1. murdochite-type MnNi$_6$O$_8$, gap: own, wavelength: 589, thickness: 200: r2SCAN+U with independent particles and r2SCAN+U's gap absorption coefficient at 589 nm 0.00 per μm, limiting solar efficiency of a film 200 nm thick 5.7 %, electronic permittivity by independent particles 5.53
2. hexagonal GaN (11$\bar{2}$0) on a MoO$_3$ (100) substrate: r2SCAN+rVV10 with HSE06 band edges valence offset (film less substrate) 2.33 eV, conduction offset (film less substrate) 2.32 eV
3. V5Sb(PO4)6 [P1]: r2SCAN+U energy above hull 92 meV/atom, density 3.62 g/cm³, formation energy with spin-orbit coupling -2.405 eV/atom
4. monoclinic ordered Sn$_{0.2}$Ge$_{0.8}$Te [No. 12]: PBEsol density 6.530 g/cm³, mean distance to the nearest neighbour 2.943 Å, lattice constant a 14.01 Å, lattice constant b 4.220 Å, lattice constant c 10.36 Å, β of the conventional cell 119.5 °
5. monoclinic Au$_3$Cu [No. 12], Pt$_{\mathrm{Au}}$ defect (site 2 of 3), on 1 of 24 sublattice sites: HSE06 density of states within about 0.4 eV of the Fermi level 0.232 states/eV per atom
6. monoclinic Mg$_3$RuY [No. 11]: r²SCAN states at the Fermi level 0.59 per eV per atom
7. rhombohedral AlAuS$_2$ [No. 166], 600 K: r²SCAN median free path (heat carriers) 20 nm, median speed (heat carriers) 3.4 km/s, median lifetime (heat carriers) 5.9 ps
8. orthorhombic CrIr$_2$Mo [No. 25]: r²SCAN elastic constant (C11) 578 GPa, elastic constant (C12) 138 GPa, elastic constant (C13) 149 GPa, elastic constant (C22) 519 GPa, elastic constant (C23) 175 GPa, elastic constant (C33) 510 GPa
9. NaAgBaFeV2O8 [P3m1], +2% biaxial strain in the (0001) plane: HSE06+BSE (remark: doubtful: a missing or small moment may come from starting with too little spin, or none) energy of the lowest bright exciton 2.628 eV
10. tetragonal GaKTe$_2$ [No. 122]: r²SCAN magnetic moment 0.00 μB/atom
11. monoclinic IrRhSn$_2$Ta$_2$ [No. 6]: r²SCAN distance to the next valence band 0.00 eV
12. Al8P4As3Sb [P3m1]: PBEsol lowest optical phonon at the zone centre (negative if imaginary) 33.35 cm⁻¹